Calculated properties

La3MgSn12 (P4/mmm) was studied in r2SCAN, where its modulus of rigidity equals 15.9 GPa, its E equals 43.6 GPa, its transverse contraction ratio equals 0.37, its density equals 7.14 g cm⁻³, its bulk modulus of elasticity equals 56.9 GPa and its universal elastic anisotropy (AU) equals 0.72.

GePb2Te3 (P-3m1) was studied in HSE06, where its bulk modulus equals 45 GPa.

Within r2SCAN+U, F6 Ni2 Zn1 (P42/mnm) is found to have an avg. Bader charge (Zn) of 1.53 e, an avg. Bader charge (Ni) of 1.51 e and an avg. Bader charge (F) of -0.76 e.

C12H13O9Rb (P-1) was studied in r2SCAN+rVV10, where its [101] hole mass equals 6.9 mₑ and its hole mass mh at 18 degrees from [011] equals 22 mₑ.

Within r2SCAN, Ag2 S3 Si1 (Cmc21) is found to have a stiffness coefficient c44 of 11.0 GPa, a stiffness coefficient c55 of 16.2 GPa and a stiffness coefficient c66 of 15.0 GPa.

Within HSE06, GdVO4 (gadolinium vanadate) (P4/nbm) is found to have a largest atomic spin magnetic moment of 6.959 μB.

Pa2 Rb2 Te6 U1 (C2/m) was studied in r2SCAN+rVV10, where its n(U 5f) per atom summed over filled states equals 3.1, its mean energy of the filled uranium 5f states measured from the Fermi level equals -0.88 eV, its n(Te 5s) per atom summed over filled states equals 1.7, its mean energy of the filled tellurium 5s states measured from the Fermi level equals -11.36 eV, its n(Te 5p) per atom summed over filled states equals 4.5 and its mean energy of the filled tellurium 5p states measured from the Fermi level equals -3.02 eV.

Ga1 Rh1 Ru1 Y2 (Imm2) was studied in r2SCAN, where its stiffness coefficient c44 equals 16.0 GPa, its stiffness coefficient c55 equals 48.5 GPa and its stiffness coefficient c66 equals 39.0 GPa.

Within r2SCAN+rVV10 with HSE06 band edges, Al vacancy in ZnAl2Te4 (I-4) (site 2b at 0 0 0.5, in the growth that favours it most) (remark: further charges may be stable) is found to have an energy of defect formation with the Fermi level at the gap centre of 1.45 eV.

AgZnAlF6 (P-31c) was studied in r2SCAN, where its calculated Eg (direct) equals 3.03 eV.

Br5 Ca2 Rb1 (Immm) was studied in r2SCAN, where its bandgap (r2SCAN, SOC not included) equals 4.51 eV.

Li2Al2Se3Te (C2) was studied in r2SCAN, where its V/N equals 24.8 Å3/atom.